Calculated properties

Co4AlGe3 in R3, No. 146
functional: DFT (r2SCAN)
unit cell volume (hexagonal axes): 291.4 Å³
number of atoms in the cell: 24
volume per atom: 12.14 Å³

pyrite-type nickel diphosphide
functional: DFT (r2SCAN)
unit cell volume (12 atoms): 160.9 Å³
volume per atom: 13.41 Å³

AlVO4 (aluminium orthovanadate) in Fd-3m, No. 227
functional: DFT (r2SCAN)
unit cell volume (Z = 8): 523.8 Å³
volume per atom: 10.91 Å³

CaMgGa2Al in I-4m2, No. 119
functional: DFT (r2SCAN)
unit cell volume: 208.5 Å³
number of formula units Z: 2

HfMnGa in I4mm
functional: DFT (r2SCAN)
unit cell volume: 91.76 Å³
number of formula units Z: 2

RuMnCoSi in F-43m, No. 216
functional: WC
unit cell volume: 189.0 Å³
number of formula units Z: 4

Cd2Si2PSbAs2 in C2, No. 5
functional: DFT (r2SCAN)
unit cell volume: 394.8 Å³
number of formula units Z: 2

Y6ScGaN8 in C2/m, No. 12
functional: PET-OMat-S (machine-learned potential)
unit cell volume: 440.2 Å³
number of formula units Z: 2

SiSe2 in Cc
functional: PET-OMAD-S (machine-learned potential)
unit cell volume: 643.0 Å³
number of atoms in the cell: 24

PbWS4 in P1
functional: vdW-DF-C09
unit cell volume: 126.0 Å³
number of formula units Z: 1
volume per atom: 21.00 Å³

Ca4Pd3C12 in P-3m1, No. 164
functional: DFT (r2SCAN)
unit cell volume: 263.1 Å³
number of formula units Z: 1

Ti3MoNi2 in P4/mmm, No. 123
functional: DFT (PBEsol)
unit cell volume: 83.17 Å³
number of formula units Z: 1